Calculated properties

| Crystal | Symmetry | System | Method | Result |
|---|---|---|---|---|
| rhombohedral Sc3MnNi8 | R3m | - | PBEsol+DMFT at 600 K with a fixed double counting, paramagnetic | energy gap from paramagnetic DMFT 0.0 eV; largest unscreened (instantaneous) local moment along one axis within DMFT 3.85 μ_B; largest screened local moment along one axis from paramagnetic DMFT 3.74 μ_B |
| tetragonal Ti4VBi2 | I4/mcm | - | r²SCAN+DMFT at 600 K with a fixed double counting, paramagnetic | energy gap from paramagnetic DMFT 0.0 eV; DMFT mass enhancement 1.20; linear specific-heat coefficient γ (DMFT, per f.u.) 15.2 mJ/(mol K²); largest unscreened (instantaneous) local moment along one axis within DMFT 1.82 μ_B; largest screened local moment along one axis from paramagnetic DMFT 0.13 μ_B |
| trigonal VFe4Co | P3m1 | double counting: fixed, bands: pbesol, kelvin: 600 | PBEsol+DMFT at 600 K with a fixed double counting, paramagnetic | energy gap from paramagnetic DMFT 0.0 eV; largest screened local moment along one axis from paramagnetic DMFT 1.95 μ_B; largest unscreened (instantaneous) local moment along one axis within DMFT 2.44 μ_B |
| cubic Y3Ni6Ga2 | Im-3m | - | PBEsol+DMFT at 600 K with a fixed double counting, paramagnetic | energy gap from paramagnetic DMFT 0.0 eV; DMFT mass enhancement 1.16; linear specific-heat coefficient γ (DMFT, per f.u.) 22.9 mJ/(mol K²); largest unscreened (instantaneous) local moment along one axis within DMFT 1.01 μ_B; largest screened local moment along one axis from paramagnetic DMFT 0.04 μ_B |
| Ti2Ge | I4/mcm | double counting: fixed, bands: r2scan, kelvin: 600 | r²SCAN+DMFT at 600 K with a fixed double counting, paramagnetic | energy gap from paramagnetic DMFT 0.0 eV; DMFT mass enhancement 1.17; linear specific-heat coefficient γ (DMFT, per f.u.) 3.6 mJ/(mol K²); largest screened local moment along one axis from paramagnetic DMFT 0.06 μ_B; largest unscreened (instantaneous) local moment along one axis within DMFT 1.61 μ_B |
| AlIr2O6 | P321 | double counting: following, kelvin: 600 | r²SCAN+DMFT at 600 K, paramagnetic | energy gap from paramagnetic DMFT 0.0 eV |
| monoclinic CoTi2Se4 | C2/m | double counting: fixed, bands: r2scan, kelvin: 600 | r²SCAN+DMFT at 600 K with a fixed double counting, paramagnetic | energy gap from paramagnetic DMFT 0.0 eV; largest screened local moment along one axis from paramagnetic DMFT 1.65 μ_B; largest unscreened (instantaneous) local moment along one axis within DMFT 1.85 μ_B |
| orthorhombic Ti3NbC4 | Cmmm | - | r²SCAN+DMFT at 600 K with a fixed double counting, paramagnetic | energy gap from paramagnetic DMFT 0.0 eV; DMFT mass enhancement 1.06; linear specific-heat coefficient γ (DMFT, per f.u.) 4.2 mJ/(mol K²); largest unscreened (instantaneous) local moment along one axis within DMFT 1.63 μ_B; largest screened local moment along one axis from paramagnetic DMFT 0.05 μ_B |
| Ti3CrGaGe3 | P-31m | double counting: fixed, bands: r2scan, kelvin: 600 | r²SCAN+DMFT at 600 K with a fixed double counting, paramagnetic | energy gap from paramagnetic DMFT 0.0 eV; DMFT mass enhancement 1.35; linear specific-heat coefficient γ (DMFT, per f.u.) 25.4 mJ/(mol K²); long-time μ_loc (DMFT) 0.66 μ_B; instantaneous local moment (DFT+DMFT) 2.124 μ_B |
| orthorhombic Lu2FeCoC2 | Pmmm | double counting: fixed, bands: r2scan, kelvin: 600 | r²SCAN+DMFT at 600 K with a fixed double counting, paramagnetic | energy gap from paramagnetic DMFT 0.0 eV; largest screened local moment along one axis from paramagnetic DMFT 0.99 μ_B; largest unscreened (instantaneous) local moment along one axis within DMFT 1.90 μ_B |
| hexagonal Ti5FeSb3 | P63/mcm | double counting: fixed, kelvin: 600 | r²SCAN+DMFT at 600 K with a fixed double counting, paramagnetic | energy gap from paramagnetic DMFT 0.0 eV; largest screened local moment along one axis from paramagnetic DMFT 1.75 μ_B; largest unscreened (instantaneous) local moment along one axis within DMFT 2.26 μ_B |
| orthorhombic Co2PtCu2 | Cmmm | double counting: fixed, bands: r2scan, kelvin: 600 | r²SCAN+DMFT at 600 K with a fixed double counting, paramagnetic | energy gap from paramagnetic DMFT 0.0 eV; largest screened local moment along one axis from paramagnetic DMFT 0.81 μ_B; largest unscreened (instantaneous) local moment along one axis within DMFT 1.61 μ_B |
| cubic Co2BeSi | Fm-3m | double counting: fixed, bands: r2scan, kelvin: 600 | r²SCAN+DMFT at 600 K with a fixed double counting, paramagnetic | energy gap from paramagnetic DMFT 0.0 eV; DMFT mass enhancement 1.31; linear specific-heat coefficient γ (DMFT, per f.u.) 3.5 mJ/(mol K²); largest screened local moment along one axis from paramagnetic DMFT 0.11 μ_B; largest unscreened (instantaneous) local moment along one axis within DMFT 1.26 μ_B |
| Sc2ZrCoPd8 | P4/mmm | double counting: fixed, bands: r2scan, kelvin: 600 | r²SCAN+DMFT at 600 K with a fixed double counting, paramagnetic | energy gap from paramagnetic DMFT 0.0 eV; largest screened local moment along one axis from paramagnetic DMFT 0.80 μ_B |
| hexagonal Zr2Fe3Ga | P63/mmc | - | PBEsol+DMFT at 600 K with a fixed double counting, paramagnetic | energy gap from paramagnetic DMFT 0.0 eV; DMFT mass enhancement 2.77; linear specific-heat coefficient γ (DMFT, per f.u.) 118.4 mJ/(mol K²); largest unscreened (instantaneous) local moment along one axis within DMFT 2.09 μ_B; largest screened local moment along one axis from paramagnetic DMFT 1.14 μ_B |
| orthorhombic Pd9Pb | Cmmm | double counting: fixed, bands: pbesol, kelvin: 600 | PBEsol+DMFT at 600 K with a fixed double counting, paramagnetic | energy gap from paramagnetic DMFT 0.0 eV; DMFT mass enhancement 1.20; linear specific-heat coefficient γ (DMFT, per f.u.) 34.2 mJ/(mol K²); largest screened local moment along one axis from paramagnetic DMFT 0.10 μ_B; largest unscreened (instantaneous) local moment along one axis within DMFT 0.73 μ_B |
| hexagonal MnAl5 | P-62m | - | PBEsol+DMFT at 600 K with a fixed double counting, paramagnetic | energy gap from paramagnetic DMFT 0.0 eV; DMFT mass enhancement 1.47; linear specific-heat coefficient γ (DMFT, per f.u.) 9.0 mJ/(mol K²); largest unscreened (instantaneous) local moment along one axis within DMFT 2.14 μ_B; largest screened local moment along one axis from paramagnetic DMFT 0.57 μ_B |
| rhombohedral Cu7MgRh6O14 | R-3 | double counting: following, bands: pbesol, kelvin: 600 | PBEsol+DMFT at 600 K, paramagnetic | energy gap from paramagnetic DMFT 0.0 eV; DMFT mass enhancement 1.01; linear specific-heat coefficient γ (DMFT, per f.u.) 44.8 mJ/(mol K²); largest screened local moment along one axis from paramagnetic DMFT 0.02 μ_B; largest unscreened (instantaneous) local moment along one axis within DMFT 1.02 μ_B |
| rhombohedral La2Co15Ni2 | R-3m | double counting: fixed, bands: pbesol, kelvin: 600 | PBEsol+DMFT at 600 K with a fixed double counting, paramagnetic | energy gap from paramagnetic DMFT 0.0 eV; DMFT mass enhancement 2.20; linear specific-heat coefficient γ (DMFT, per f.u.) 363.2 mJ/(mol K²); largest screened local moment along one axis from paramagnetic DMFT 0.83 μ_B; largest unscreened (instantaneous) local moment along one axis within DMFT 1.62 μ_B |
| orthorhombic Lu3Sc3V6Ge5Si | Imm2 | double counting: fixed, bands: pbesol, kelvin: 600 | PBEsol+DMFT at 600 K with a fixed double counting, paramagnetic | energy gap from paramagnetic DMFT 0.0 eV; DMFT mass enhancement 1.47; linear specific-heat coefficient γ (DMFT, per f.u.) 88.2 mJ/(mol K²); largest screened local moment along one axis from paramagnetic DMFT 0.85 μ_B; largest unscreened (instantaneous) local moment along one axis within DMFT 2.09 μ_B |